6R-TaSe2 (space group R3m) / r²SCAN+rVV10 / lattice vibrational entropy at 50 K 11.4 J/(mol K) / lattice vibrational entropy at 100 K 36.0 J/(mol K) / lattice vibrational entropy at 200 K 76.8 J/(mol K) / lattice vibrational entropy at 298 K 104.1 J/(mol K) / lattice vibrational entropy at 600 K 154.8 J/(mol K) / lattice vibrational entropy at 1000 K 192.9 J/(mol K)
PtSnSe₄ (space group P2/m, #10) / r²SCAN+rVV10 / isochoric molar heat capacity at 50 K 45.0 J/(mol K) / isochoric molar heat capacity at 100 K 99.6 J/(mol K) / isochoric molar heat capacity at 200 K 133.8 J/(mol K) / isochoric molar heat capacity at 298 K 142.2 J/(mol K) / isochoric molar heat capacity at 600 K 147.6 J/(mol K) / isochoric molar heat capacity at 1000 K 148.8 J/(mol K)
MgTaCoAu (space group P4mm, #99) / PBEsol+DMFT / electronic specific-heat coefficient γ 9.240 mJ/(mol K²)
CuGa2 with Fe on 1 of 7 Cu sites and Sb on 7 of 14 Ga sites / r2SCAN (remark: it fails the test of stability) / ΔV/V on formation from the elements -6.48 % / formation energy 0.0550 eV/atom / ΔE vs. competing phases 0.22 eV/atom
B11 TiAg (space group P4/nmm, #129) / r2SCAN / energy above the convex hull 24 meV atom⁻¹ / atomization energy per atom 3.81 eV atom⁻¹ / DOS(EF) 0.56 per eV per atom / Sommerfeld parameter γ from the bare DOS at EF 2.64 mJ/(mol K²) / volumetric mass density 7.66 g/cm^3
(001)-oriented RuRh₂Pt₆ surface (space group C2/m, #12), 7.8-Å-thick slab / PBEsol+DMFT / electronic specific-heat coefficient γ 51.696 mJ/(mol K²)
Ir4Ru5 (space group I4/mmm) / PBEsol+DMFT / electronic specific-heat coefficient γ 21.330 mJ/(mol K²)
Sc₂CrRh₉ (space group P4/mmm, #123) / r2SCAN / energy above the convex hull 8 meV atom⁻¹ / atomization energy per atom 5.52 eV atom⁻¹ / DOS(EF) 0.86 per eV per atom / Sommerfeld parameter γ from the bare DOS at EF 24.2 mJ/(mol K²) / volumetric mass density 10.28 g/cm^3